Computed values

Crystal & Symmetry & Functional & Remark & Magnetic moment [μB per formula unit] \\
\hline
monoclinic BaGeO$_2$ & C2/c & r2SCAN & - & 0.00 \\
trigonal K$_2$Pb$_2$Si$_2$O$_7$ & P$\bar{3}$m1 & r2SCAN & - & 0.00 \\
monoclinic BaVAg$_6$ & P2$_1$/m & r2SCAN & - & 0.00 \\
beta-tin(II) sulfide & Cmcm & r2SCAN+rVV10 & - & 0.00 \\
rhombohedral Fe$_4$CoSn$_2$ & R$\bar{3}$m & r2SCAN & another spin order may be lower & 11.74 \\
C8H28F6N2O4V2 & P-1 & LDA & another spin order may be lower & 2.0 \\
orthorhombic Sc$_3$PS$_2$Br$_2$ & Immm & r2SCAN+rVV10 & - & 0.00 \\
rhombohedral Mg$_2$PbMnO$_6$ & R3 & PBEsol+U & another spin order may be lower & 3.0 \\
monoclinic OsAlO$_4$ & P2$_1$/c & r2SCAN & other calculations of this phase find no net moment & 1.06 \\
orthorhombic K$_2$MnNiF$_7$ & Imma & PBE+U & another spin order may be lower & 2.00 \\
tetragonal K$_2$GeI$_6$ & P4/mnc & r2SCAN+rVV10 & - & 0.00 \\
Hf4Zr3N & Pm & r2SCAN & - & 0.00 \\
orthorhombic BaMg$_5$Pb$_3$ & Cmcm & r2SCAN & - & 0.00 \\
rhombohedral LiFeHfSnO$_6$ & R3 & r2SCAN+rVV10 & not the ground state & 5.0 \\
hexagonal PtGa & P6$_3$/mmc & r2SCAN & - & 0.00 \\
monoclinic ZrIr$_2$H$_7$ & C2 & r2SCAN & - & 0.00 \\
Nb2Ga7C & R-3m & PBEsol & - & 0.00 \\
orthorhombic WIr$_2$Co & Ama2 & rVV10+SOC & another spin order may be lower & 0.50 \\
tetragonal AlAsO$_4$ (aluminium arsenate) & P$\bar{4}$2$_1$m & r2SCAN & - & 0.00 \\
Eu2HfO4 & P21/c & r2SCAN & - & 14.0 \\
trigonal BaMnOsO$_6$ & P$\bar{3}$1m & PBEsol & another spin order may be lower & 2.20 \\
orthorhombic CoInF$_7$ & Pnma & r2SCAN+U+rVV10 & the magnetic order is undecided & 0.00 \\
tetragonal CaGeN & P4/nmm & r2SCAN & - & 0.00 \\
hexagonal Co$_2$CO & P$\bar{6}$m2 & HSE06 & another spin order may be lower & 2.22 \\
orthorhombic Sr$_2$CoCrO$_5$ & Pmc2$_1$ & r2SCAN+U & - & 0.00 \\
LaFe2B2 & I4/mmm & r2SCAN & - & 0.00 \\
orthorhombic BiTeCl (bismuth telluride chloride) & Amm2 & r2SCAN+D4 & - & 0.00 \\
trigonal Mg$_2$V$_3$O$_8$ & P31c & r2SCAN & another spin order may be lower & 3.00 \\
orthorhombic FeIr$_3$ & Cmcm & PBEsol & - & 0.00 \\
triclinic Lu$_2$NiO$_4$ & P$\bar{1}$ & r2SCAN+U & the magnetic order is undecided & 0.67 \\
Tc5RuSb & Cmce & r2SCAN & - & 0.00 \\
tetragonal UBC (uranium boron carbide) & I4$_1$/amd & r2SCAN & - & 0.1 \\